{"compound": "rhombohedral AlScY2N4", "space_group": "R3m", "method": "PET-OMat-S (machine-learned potential)", "unit cell volume (hexagonal axes) [Å³]": 296.0, "number of atoms in the cell": 24}
{"compound": "tetragonal Sn5PdSb4", "space_group": "I4/mmm", "method": "PET-OMat-S (machine-learned potential)", "conventional cell volume [Å³]": 558.6, "number of formula units Z": 2}
{"compound": "Pb2CdSnTe4", "space_group": "R3m", "method": "DFT (r2SCAN)", "unit cell volume (hexagonal axes) [Å³]": 779.1, "number of formula units Z": 3, "volume per atom [Å³]": 32.46}
{"compound": "CrSbSe3", "space_group": "P21/m", "method": "r2SCAN+rVV10", "cell volume [Å³]": 242.4, "number of atoms in the cell": 10}
{"compound": "monoclinic chromium(II,III) fluoride", "space_group": "C2/c", "method": "DFT (r2SCAN)", "conventional cell volume (Z = 4) [Å³]": 356.4, "volume per atom [Å³]": 12.73}
{"compound": "KPCl6", "space_group": "R-3", "method": "r2SCAN+rVV10", "unit cell volume (hexagonal axes, 24 atoms) [Å³]": 574.6}
{"compound": "tetragonal GaMg3Ba", "space_group": "I4mm", "method": "DFT (r2SCAN)", "cell volume V (10 atoms) [Å³]": 287.2, "volume per atom [Å³]": 28.72}
{"compound": "tetragonal InRbTe2", "space_group": "I4/mcm", "method": "DFT (PBEsol)", "unit cell volume (16 atoms) [Å³]": 565.5}
{"compound": "rhombohedral MgAlScO4", "space_group": "R3m", "method": "DFT (PBEsol)", "cell volume V (hexagonal axes, Z = 3) [Å³]": 226.0}
{"compound": "rhombohedral WMoBaK2O8", "space_group": "R3m", "method": "HISS", "volume of the unit cell (hexagonal axes) [Å³]": 679.3, "number of formula units Z": 3}
{"compound": "GdFeO3", "space_group": "Pnma", "method": "BEEF-vdW", "volume of the unit cell [Å³]": 239.2, "number of formula units Z": 4}
{"compound": "Tl2TeCl4IBr", "space_group": "I4", "method": "hybrid DFT (HSE06)", "volume of the conventional unit cell [Å³]": 614.8, "number of formula units Z": 2}
{"compound": "tetragonal Nb2SiTe2", "space_group": "I4/mmm", "method": "vdW-DF-cx", "unit cell volume [Å³]": 205.6, "number of formula units Z": 2}
{"compound": "trigonal Al5InAsSb5", "space_group": "P3m1", "method": "DFT (r2SCAN)", "conventional cell volume [Å³]": 351.4, "number of atoms in the cell": 12, "volume per atom [Å³]": 29.29}
{"compound": "cubic Ga7Zn", "space_group": "Fm-3m", "method": "DFT (r2SCAN)", "conventional cell volume (Z = 4) [Å³]": 555.2, "volume per atom [Å³]": 17.35}
{"compound": "trigonal Pd2RaBaO6", "space_group": "P3m1", "method": "DFT (r2SCAN)", "volume of the conventional unit cell [Å³]": 154.8, "number of atoms in the cell": 10}